Calculated properties

[r²SCAN+U] SrNi2TeO6 in R3: hole effective mass in the ab plane = 10 m_0, mh* (∥ c) = 12 m_0